Crystal, Symmetry, Case, Functional, Remark, Result
marcasite FeS2, #58, electron self-trapping, r2SCAN meta-GGA, no self-trapped carrier was found, trapping energy 0.00 eV
Ba8P5Se, I-4, -, r²SCAN+rVV10, -, resistivity times mean free path along worst axis 73.9 ×10⁻¹⁶ Ω m²; spin polarisation of current -36 %
RbKUS4, Cmcm, -, r²SCAN+rVV10, -, hole mass (along b) 1.1 m_e; hole mass (along c) 1.1 m_e; hole mass (along a) 1.1 m_e
BaNiS2O8, #12, "(110) facet, O-terminated, with S, O and 2 O beneath, from the bulk band edges", HSE06 hybrid DFT, -, surface ionization energy 9.89 eV
rubidium silver chromium oxide RbAgCrO4, #159, -, r2SCAN meta-GGA, -, "electrons per atom (filled shells, O 2p) 4.8; band centre from the valence band top (filled shells, O 2p) -2.82 eV"
BiBa2SbO6, #8, -, HSE06 hybrid DFT, -, onset of strong absorption (10 per μm) 2.457 eV; reflectance at 589 nm 18.39 %; refractive index at 589 nm 2.438; refractive index at 193 nm 2.147; extinction coefficient at 193 nm 0.726
scheelite HfGeO4, -, -, r2SCAN meta-GGA, -, formation energy -2.83 eV/atom
barium strontium tungsten oxide Ba2SrWO6, #148, -, r2SCAN meta-GGA, -, volume 15.8 Å³/atom
neptunium tin sulfide NpSn2S4, #65, -, r²SCAN+rVV10, -, field gradient Vzz (Sn) 1.03 ×10²¹ V/m²; field gradient's asymmetry (Sn) 0.23
Y3Zr3Rh9Si2, P-62m, -, r2SCAN meta-GGA, -, mean Bader basin volume (Y) 14.2 Å³; mean Bader basin volume (Zr) 13.3 Å³; mean Bader basin volume (Rh) 20.9 Å³; mean Bader basin volume (Si) 11.4 Å³
GaSbF6, #12, -, r2SCAN meta-GGA, -, hole mass (along b) 0.98 m_e; hole mass (along c) 1.4 m_e; hole mass (normal to the bc plane) 19 m_e
VRhIrPt, Pmmm, -, r2SCAN meta-GGA, -, nearest neighbours (Rh–Pt) 2.68 Å; nearest neighbours (V–Ir) 2.68 Å
MoSi2N4/PtSe2 van der Waals heterostructure, -, -, r²SCAN+rVV10, -, binding energy 16.7 meV/Å²; spacing 3.44 Å; interface dipole -0.154 eV
strontium scandium bismuth phosphide Sr2Sc2Bi2P, #139, -, r²SCAN+rVV10, -, formation energy -1.18 eV/atom
B5N4As, #82, -, RPA@r²SCAN, -, formation energy -0.56 eV/atom
YZn6Ga6, Immm, -, r2SCAN meta-GGA, -, volume 16.6 Å³/atom
nickel palladium platinum silicide Ni2PdPtSi2, #99, -, r2SCAN meta-GGA, -, states at Fermi level with spin-orbit coupling 0.13 per eV per atom
strontium silver mercury bromide SrAg2HgBr6, #146, -, r²SCAN+rVV10, -, electron mass (in the ab plane) 0.36 m_e; electron mass (along c) 0.45 m_e
CClF3, Cmc21, at 3 GPa, HSE06+D3, -, calculated band gap 8.82 eV
Li2SiSe3, #36, -, r²SCAN shifted to the HSE06 gap, -, refractive index at 589 nm (along a) 2.31; refractive index at 589 nm (along b) 2.26; refractive index at 589 nm (along c) 2.36
TaMoMn4Al2, P4/mmm, "double counting: fixed, bands: pbesol, kelvin: 600", PBEsol+DMFT at 600 K with a fixed double counting, -, "magnetic ions' share of the states at the poorer edge of the gap by DMFT, taken as 0 if there is no gap or a wide band sets it 0.00 %"
gamma-Y2Si2O7, P21/c, interstitial Y, HSE06 hybrid DFT, -, transition level above valence band (+3/+2) 4.07 eV; transition level below conduction band (+3/+2) 2.66 eV; transition level above valence band (+2/+1) 5.11 eV; transition level below conduction band (+2/+1) 1.61 eV; transition level above valence band (+1/0) 5.92 eV; transition level below conduction band (+1/0) 0.81 eV
Pd-In compound Pd5In, #189, using the Ag5In cell parameters, AM05, -, density of states within about 0.2 eV of the Fermi level 0.949 states/eV per atom
Mg4PtRh, Cmmm, -, SCAN, -, formation energy -0.67 eV/atom